PET-OMat-S (machine-learned potential) gives cubic intermetallic CaHoPd₂ (Fm3̄m) (remark: not the ground state) a cell volume V (16 atoms) of 344.7 Å³.
SevenNet-l3i5 (machine-learned potential) predicts that trigonal intermetallic Mg₂Y₃Al (P3̄m1) has a cell volume V (Z = 1) of 155.4 Å³ and a volume per atom of 25.90 Å³.
r2SCAN meta-GGA predicts that tetragonal CuO₂Rb₅Te (P4/mmm) has a cell volume V of 296.4 Å³, a number of formula units Z of 1 and a volume per atom of 32.94 Å³.
r2SCAN meta-GGA gives tetragonal GeHgNa₂S₄ (I4̄2m) a cell volume V of 402.9 Å³ and a number of formula units Z of 2.
r2SCAN meta-GGA predicts that tetragonal Br₆GeK₂ (I4/m) has a cell volume V of 561.3 Å³ and a number of atoms in the cell of 18.
MS2 predicts that orthorhombic barium ruthenium oxide Ba₄Ru₃O₁₀ (Cmce) has a cell volume V (68 atoms) of 997.6 Å³.
r2SCAN meta-GGA gives monoclinic intermetallic Ca₃Ru (C2/m) a cell volume V of 550.4 Å³ and a number of formula units Z of 4.
r2SCAN+rVV10 gives MnTiSe4 (P2/m) a cell volume V (Z = 1) of 129.8 Å³ and a volume per atom of 21.63 Å³.
TM gives monoclinic intermetallic V₁₀Os (C2/m) (remark: doubtful: the cell isn't fully relaxed) a cell volume V (Z = 2) of 291.9 Å³.
r2SCAN meta-GGA gives monoclinic barium cadmium zinc oxide Ba₅Cd₄Zn₆O₁₅ (C2/m) a cell volume V of 862.8 Å³ and a number of atoms in the cell of 60.
MACE-MPA-0 (machine-learned potential) gives monoclinic intermetallic Fe₂Pt₂Ni₅ (C2/m) a cell volume V (Z = 2) of 223.1 Å³.
r2SCAN+rVV10 gives monoclinic As₂RhSbSi₃ (Cm) a cell volume V (14 atoms) of 272.6 Å³.
r2SCAN meta-GGA predicts that trigonal AsGe₂PRb₂ (P3m1) has a cell volume V (6 atoms) of 168.0 Å³.
r2SCAN+rVV10 gives monoclinic In₂SbTe₂ (Cm) a cell volume V of 731.6 Å³ and a number of atoms in the cell of 20.
MEAM (force field) gives trigonal intermetallic PtCu₂ (P3̄m1) a cell volume V of 79.51 Å³ and a number of atoms in the cell of 6.
DFT (PBE) predicts that cubic intermetallic YbAl₂ (Fd3̄m) has a cell volume V (Z = 8) of 487.2 Å³.
r2SCAN meta-GGA predicts that tetragonal intermetallic WMo₂Cr (P4mm) has a cell volume V of 58.84 Å³, a number of atoms in the cell of 4 and a volume per atom of 14.71 Å³.
DFT (PBEsol) gives rhombohedral yttrium aluminum oxide YAl₃O₆ (R3) a cell volume V (hexagonal axes, 30 atoms) of 288.3 Å³.
PET-MAD-S 1.6 (machine-learned potential) gives rhombohedral C₃NV₂Zr₂ (R3̄m) a cell volume V (hexagonal axes) of 261.0 Å³ and a number of atoms in the cell of 24.
EAM (force field) predicts that hcp Mg (P6₃/mmc) has a cell volume V of 45.56 Å³ and a number of atoms in the cell of 2.
r2SCAN meta-GGA predicts that hexagonal intermetallic Sc₃Pt₄Al₂ (P6̄2m) has a cell volume V of 158.5 Å³ and a number of formula units Z of 1.
rVV10 gives LaHI2 (R3m) a cell volume V (hexagonal axes) of 364.9 Å³ and a number of formula units Z of 3.
DFT (PBEsol) predicts that monoclinic barium strontium tungsten selenide Ba₂SrWSe₆ (C2/m) has a cell volume V of 583.4 Å³, a number of formula units Z of 2 and a volume per atom of 29.17 Å³.
r2SCAN meta-GGA predicts that monoclinic AlAs₂GaIn₂Sb₂ (Pm) has a cell volume V of 229.2 Å³ and a number of formula units Z of 1.
r2SCAN meta-GGA predicts that monoclinic O₉S₂W (P2₁/c) has a cell volume V of 698.9 Å³, a number of atoms in the cell of 48 and a volume per atom of 14.56 Å³.
DFT (PBEsol) gives orthorhombic BiOS₂Sb (Cmc2₁) a cell volume V of 419.2 Å³ and a number of formula units Z of 4.
r2SCAN meta-GGA gives orthorhombic protactinium molybdenum oxide Pa₂Mo₂O₁₁ (Cmm2) a cell volume V of 697.5 Å³ and a number of atoms in the cell of 30.
DFT (PBEsol) gives monoclinic niobium palladium oxide Nb₃PdO₈ (Cm) a cell volume V (24 atoms) of 363.1 Å³ and a volume per atom of 15.13 Å³.
DFT (PBE) predicts that cubic potassium palladium chloride K₂PdCl₆ (Fm3̄m) has a cell volume V of 986.7 Å³, a number of formula units Z of 4 and a volume per atom of 27.41 Å³.
HSE06 hybrid DFT gives monoclinic Al₂AsIn₂Sb₃ (C2) a cell volume V of 483.9 Å³ and a number of formula units Z of 2.
SevenNet-l3i5 (machine-learned potential) gives In3Al2As2Sb3 (R3m) a cell volume V (hexagonal axes) of 928.1 Å³ and a number of formula units Z of 3.
r2SCAN meta-GGA predicts that Cu3Si (Cmcm) has a cell volume V (64 atoms) of 745.0 Å³ and a volume per atom of 11.64 Å³.